According to PBEsol, InAl3As4 in Cm has a unit cell volume of 385.8 Å³ and a number of formula units Z of 2.
According to HSE06, O10Te2Ti3 in P-1 has a volume of the unit cell (15 atoms) of 181.8 Å³.
At the HSE06 level, wolframite InNbO4 shows a cell volume V (Z = 2) of 144.1 Å³.
At the optPBE-vdW level, α-Zr in P63/mmc shows a conventional cell volume (2 atoms) of 46.91 Å³ and a volume per atom of 23.45 Å³.
At the r²SCAN+D3(BJ) level, Ag2BeSe4Ti in I-42m shows a unit cell volume of 367.3 Å³, a number of atoms in the cell of 16 and a volume per atom of 22.96 Å³.
At the r²SCAN+rVV10 level, In2SeTe2 in Cc shows a cell volume V of 678.8 Å³, a number of formula units Z of 4 and a volume per atom of 33.94 Å³.
At the PBEsol level, MgNi2Sn in Fm-3m shows a cell volume of 226.1 Å³ and a number of atoms in the cell of 16.
At the r²SCAN+rVV10 level, BiSc2Se5 in C2/m shows a unit-cell volume of 817.0 Å³ and a number of atoms in the cell of 32.
At the PET-OMat-S (machine-learned potential) level, CoFePd5 in R3m shows a cell volume V (hexagonal axes, 21 atoms) of 301.9 Å³.
At the PET-MAD-S 1.6 (machine-learned potential) level, C5GeSi4 in Imm2 shows a volume of the unit cell (20 atoms) of 213.2 Å³ and a volume per atom of 10.66 Å³.
At the SOGGA level, BaHg2 in Imma shows a conventional cell volume of 349.4 Å³ and a number of atoms in the cell of 12.
According to PET-OMat-S (machine-learned potential), C3Si5Sn2 in Cm has a unit cell volume (20 atoms) of 326.8 Å³ and a volume per atom of 16.34 Å³.
At the MACE-MPA-0 (machine-learned potential) level, MgO2S2Zn3 in C2 shows a cell volume (16 atoms) of 256.8 Å³.
According to PET-MAD-S 1.6 (machine-learned potential), InTl in R-3m has a unit cell volume (hexagonal axes, 6 atoms) of 169.3 Å³.
At the LDA level, AlSb in F-43m shows a conventional cell volume (Z = 4) of 227.3 Å³ and a volume per atom of 28.41 Å³.
According to r²SCAN, Ca2Cu3Si5 in Ibam has a cell volume V (Z = 4) of 645.2 Å³ and a volume per atom of 16.13 Å³.